DFT results

* Rb2NaBiF6 [Fm-3m], holes: r2SCAN + spin-orbit coupling (remark: The holes are so heavy that they may hop rather than move in bands, which the calculation assumes) Seebeck coefficient α for a doping density of 1e+18/cm³ at 300 K 809 uV/K, Seebeck coefficient α for a doping density of 1e+19/cm³ at 300 K 610 uV/K, Seebeck coefficient α for a doping density of 1e+20/cm³ at 300 K 412 uV/K, Seebeck coefficient α for a doping density of 1e+21/cm³ at 300 K 210 uV/K
* CaYZn2 [Fm-3m]: DFT (r2SCAN) mean net atomic charge of Ca from Bader analysis 1.30 e, mean net atomic charge of Y from Bader analysis 1.44 e, mean net atomic charge of Zn from Bader analysis -1.37 e
* Ni4Ga3Al [P4/mmm]: DFT (r2SCAN) ρλ figure of merit along the worst transport axis 8.17 ×10⁻¹⁶ Ω m²
* MoO6ScSn [P42nm], at 300 K: r2SCAN+U median mean free path of heat-carrying phonons 56 nm, median heat-carrier speed 3.8 km s⁻¹, median relaxation time of heat-carrying phonons 12 ps
* LaRbS2 [R-3m]: r2SCAN+rVV10 dE_g/dP -35.1 meV/GPa, computed band gap volume deformation potential 1.47 eV, computed dE_g^dir/d ln V 2.06 eV, K 41.9 GPa
* Ba2H6O6Pb [R-3]: r2SCAN+rVV10 computed VBM–CBM gap 3.21 eV
* GaNi4Ti [F-43m]: PET-OMat-S (machine-learned potential) formation enthalpy -0.35 eV atom⁻¹
* Al2Cu3GaSe6 [C2], (111) surface, terminated by 3 Cu, with 3 Se, 3 Cu, 3 Se and 3 Al beneath, from the bulk band edges: DFT (r2SCAN) E_vac − E_VBM 5.13 eV
* Al3V4 [I4/mmm]: DFT (r2SCAN) first-neighbor distance r(V–V) 2.48 angstrom, closest V–Al contact distance 2.67 angstrom
* BCsNa2O3 [Pmmn]: hybrid DFT (HSE06) computed VBM–CBM gap 5.20 eV
* Sr3Ga2P4 [C2/c], holes: HSE06 + spin-orbit coupling Seebeck coefficient α for a doping density of 1e+18/cm³ at 600 K 495 uV/K, Seebeck coefficient α for a doping density of 1e+19/cm³ at 600 K 300 uV/K, Seebeck coefficient α for a doping density of 1e+20/cm³ at 600 K 133 uV/K, Seebeck coefficient α for a doping density of 1e+21/cm³ at 600 K 54 uV/K
* CNReZr2 [P4/nmm]: DFT-PBEsol bulk elastic modulus 276 GPa
* NaWO3 [Pnma], (100) surface: DFT (r2SCAN) specific surface energy 1.35 J m-2
* Na(110)/ErAs(100) interface: r2SCAN+rVV10 interfacial work of separation 0.705 J m-2, shortest nearest-neighbor distance across the interface 2.87 angstrom, ΔΦ (Na relative to ErAs) -1.14 eV
* monoclinic erbium niobate: DFT (r2SCAN) (remark: 4f levels left out) energy above the convex hull 0.0 meV atom⁻¹, mass density 7.48 g/cm3
* HfPt7 [C2/m], neutral hafnium-on-platinum antisite (next to 12 Pt), 32-atom cell, Pt-rich: hybrid DFT (HSE06) (remark: doubtful: it includes the strain energy of another functional's geometry) energy of formation 1.11 eV